rhombohedral Ra₃Ac(BO₃)₃ (R3̄) | r²SCAN | K0 59 GPa
trigonal CaIr₂O₆(101̄1) (P3̄1m), O-terminated, with O and Ir beneath | r²SCAN | μ_loc (topmost Ir atoms) 0.49 μ_B
orthorhombic BaLa₂S₄ (Cmcm) | r2SCAN+rVV10 | energy above the convex hull 38 meV atom⁻¹ | E_coh 5.77 eV atom⁻¹ | calculated density 4.43 g cm⁻³ [experiment: BaLa2S4 (Th3P4 type, I-43d): density 5.09 g/cm³ (X-ray density)]
Nb5Mo4Cu (P4/mmm) | r²SCAN | electronic density of states at the Fermi level N(EF) 0.75 per eV per atom
monoclinic Tl₂MnCl₄ (P2₁/m) | r2SCAN+U+rVV10 | energy above the convex hull 57 meV atom⁻¹ | calculated density 5.00 g cm⁻³ | formation enthalpy with spin-orbit coupling -1.278 eV atom⁻¹
trigonal Ta₃CrAl₂C₂ (P3m1), biaxially strained by +3% in the (0001) plane | HSE | calculated VBM–CBM gap 0.00 eV
PtP2S6 (C2), interstitial H | r2SCAN+rVV10 with HSE06 band edges | (+/0) CTL above the VBM 1.42 eV | (+/0) CTL below the CBM 0.49 eV | (0/-) CTL above the VBM 1.67 eV | (0/-) CTL below the CBM 0.24 eV
rhombohedral CsAuCl₂ (R3̄m) | r2SCAN+rVV10 | average Bader volume of Cs 38.8 Å3 | average Bader volume of Au 36.5 Å3 | average Bader volume of Cl 33.6 Å3
tetragonal MgAl₂GeN₄ (I4̄2m) | r²SCAN | energy above the convex hull 38 meV atom⁻¹ | E_coh 5.14 eV atom⁻¹ | calculated density 3.89 g cm⁻³
rhombohedral RbKO (R3̄m) | PET-OMat-S (machine-learned potential) (remark: doubtful: it relaxed to a cell whose proportions differ from the given one's by over 8%) | C44 16.36 GPa | Poisson's ratio (Voigt–Reuss–Hill average) 0.276 | polycrystalline P-wave velocity 2.925 km s⁻¹ | polycrystalline transverse sound velocity 1.627 km s⁻¹ | Debye temperature from elastic constants 183.2 K
monoclinic Ca₂Pt₂GaGe₃ (Cm) | r²SCAN | average Bader volume of Ca 13.1 Å3 | average Bader volume of Pt 24.3 Å3 | average Bader volume of Ga 17.7 Å3 | average Bader volume of Ge 19.8 Å3
rhombohedral Ag₃Mo₂O₈ (R3̄m) | r²SCAN | volume per atom 14.7 Å³/atom